First-principles data

Cd4FeOTeSe3 (space group P1, no. 1) by PBEsol (remark: another spin order may be lower) -> total magnetic moment 4.01 μB per formula unit
Mn2FeSi (space group Pmmm, no. 47) by r2SCAN -> magnetic moment per formula unit 0.00 μB
PtCuNi (space group P3m1, no. 156) by r2SCAN (remark: doubtful; another spin order may be lower) -> total magnetic moment 0.86 μB per formula unit
AuHf8Zr7O32 (space group P1, no. 1) by PBE0 (remark: the magnetic order is undecided) -> magnetic moment per formula unit 1.00 μB
LiGaSi2N4 (space group I-4, no. 82) by r²SCAN+rVV10 -> magnetic moment 0.00 μB per formula unit
Sb5B24O2N22Br6F (space group P1, no. 1) by r²SCAN+rVV10 -> magnetic moment 0.00 μB per formula unit
CaVB3O7 (space group Cmme, no. 67) by r2SCAN -> total magnetization per formula unit 0.00 μ_B
Pr3InN (space group Pm-3m, no. 221) by PBEsol (remark: other calculations of this phase find no net moment) -> magnetic moment 6.83 μB per formula unit
CsPr2Ag3Te5 (space group Cmcm, no. 63) by r²SCAN+rVV10 (remark: 4f moments left out) -> total magnetic moment 0.00 μB/formula unit
Ni3AlAg2Cu9 (space group Cm, no. 8) by HSE06 (remark: another spin order may be lower) -> total magnetization per formula unit 2.15 μ_B
CoNi3Pd2 (space group C2/m, no. 12) by r2SCAN -> total magnetization per formula unit 4.99 μ_B
CrMnAs2 (space group Pmn21) by LDA -> total magnetic moment 2.80 μB per formula unit
Mg2Cr3TiS8 (space group R-3m, no. 166) by r2SCAN -> net moment 10.00 μB/formula unit
Gd3GaCl3 (space group Pm-3m, no. 221) by r²SCAN+rVV10 -> total spin moment 0.00 μB per formula unit
Sc2ZnB6 (space group Cmmm) by r2SCAN -> magnetic moment 0.00 μB/formula unit
FeNi14Ge (space group Amm2) by r2SCAN -> total magnetic moment per formula unit 11.95 μB
AcSeBr (space group P21/c) by r²SCAN+rVV10 -> total magnetization per formula unit 0.00 μ_B
U2Am3O10 (space group C2/m, no. 12) by r²SCAN+U -> magnetic moment 19.00 μB per formula unit
TaVW (space group I4mm, no. 107) by r2SCAN -> net moment 0.00 μB/formula unit
FeScGeSe5 (space group Cmce, no. 64) by r²SCAN+rVV10 -> total spin moment per formula unit 0.00 μB
Ag4ZnS3 (space group Pca21) by r²SCAN+rVV10 -> total magnetization per formula unit 0.00 μ_B
LaNiSb (space group F-43m, no. 216) by r2SCAN -> net moment per formula unit 0.00 μB
Fe8Al (space group I4/mmm, no. 139) by PBEsol -> total magnetic moment per formula unit 15.49 μB
GdWSi (space group P4/nmm, no. 129) by r2SCAN -> net moment 7.6 μB/formula unit